With PET-OMAD-S (machine-learned potential), we obtain for Ta3W5 (space group I-4m2, No. 119) a lowest optical phonon at the zone centre (negative if imaginary) of 117.3 cm⁻¹.
Calculations on MnRh2Ga (space group Fm-3m, No. 225) with SevenNet-0 (machine-learned potential) yield a lowest optical phonon at the zone centre (negative if imaginary) of 117.4 cm⁻¹.
With HSE06+D3(BJ), we obtain for ZrTaSTe3 (space group P3m1, No. 156) a lowest optical phonon at the zone centre (negative if imaginary) of 34.99 cm⁻¹.
With r2SCAN, we obtain for Ca4N2ClI (space group R-3m) (-2.4% biaxial strain in the (11-20) plane) a lowest optical phonon at the zone centre (negative if imaginary) of 70.76 cm⁻¹.